Within MACE-MPA-0+D3(BJ) (machine-learned potential), MgCdZn3Te5 (R3m) is found to have a wavenumber of the lowest-lying optical phonon at the Brillouin zone centre (negative if imaginary) of 20.38 1/cm.
Within r²SCAN+rVV10 shifted to the HSE06 gap, Ag₅CdCl₁₂ (P1̄) is found to have a calculated absorption onset energy minus bandgap of 0.02 eV, a direct absorption onset at α = 10 μm⁻¹ of 1.60 eV, a coefficient of direct absorption for 589 nm light of 7.9 per μm and a maximum theoretical PV efficiency for a 0.5-micrometer-thick absorber (direct absorption only) of 32.1 %.
La2HfIr4Ge3 (P-4m2) was studied in r²SCAN, where its reflection dip wavelength λ_dip equals 550 nm and its reflectivity at the dip wavelength equals 40 %.
Within r²SCAN, Cs₃RhF₆ (C2/m) is found to have a distance from rhodium to the closest atom in its first coordination shell of 1.994 angstrom and a d_max from Rh to its first coordination shell of 1.996 angstrom.
Within r²SCAN, MgIn2SiO6 (R-3) is found to have a wavenumber of the lowest-lying optical phonon at the Brillouin zone centre (negative if imaginary) of 104.2 1/cm, a mean clamped-ion dielectric constant of 3.964, a long-wavelength refractive index n_∞ averaged over polarisation directions of 1.991 and an optical birefringence (extraordinary minus ordinary) of -0.057.
Within GGA-PBEsol, RbBaCO₃F (P6̄m2) (remark: doubtful: the cell is unstable against strain in DFT) is found to have a B_0 of 41 GPa.
CaFe2O4-type BaHo₂O₄ (at 600 kelvin) was studied in r²SCAN, where its frequency at 50% cumulative lattice thermal conductivity for 100 nm grains equals 70 1/cm and its frequency at 90% cumulative lattice thermal conductivity for 100 nm grains equals 146 1/cm.
Hf₅TiN₅ (C2/m) was studied in r²SCAN, where its hafnium 5d occupation number per atom equals 2.5, its centre of gravity of the occupied Hf 5d states with respect to the Fermi energy equals -3.74 eV, its titanium 3d occupation number per atom equals 2.5, its centre of gravity of the occupied Ti 3d states with respect to the Fermi energy equals -3.44 eV, its nitrogen 2p occupation number per atom equals 4.1 and its centre of gravity of the occupied N 2p states with respect to the Fermi energy equals -5.58 eV.
ordered Ba₀.₁₂₅Sr₁.₈₇₅NbO₃N (Cm) was studied in r²SCAN, where its density ρ equals 5.36 g cm⁻³, its formation energy ΔE_cp relative to the most competing phases equals 3 meV per atom and its energy of cohesion equals 6.02 eV per atom.
Within r²SCAN+U, Zn₂FeV₃O₈ (R3̄m) is found to have a N_v at room temperature of 6.3e+20 cm⁻³, an E(VB) − E(VB−1) in the spin channel of the valence-band maximum of 0.25 eV and a depth of the opposite-spin valence-band top below the VBM of 1.34 eV.
Within r²SCAN with HSE06 band edges, interstitial La (Laᵢ) in scheelite lanthanum niobate is found to have a trap level E_t − E_v (3+/2+) of 3.50 eV and a trap depth E_c − E_t (3+/2+) of 2.28 eV.
Ba2HgO2Br2 (C2/m) was studied in r²SCAN+rVV10, where its electron DOS mass m_de equals 0.55 m_0, its effective density of states for electrons at room temperature equals 1e+19 cm⁻³, its energy separation between the two lowest conduction bands equals 1.14 eV, its m_h equals 5.1 m_0, its effective hole mass for density of states calculations equals 13 m_0 and its N_v at room temperature equals 1.1e+21 cm⁻³.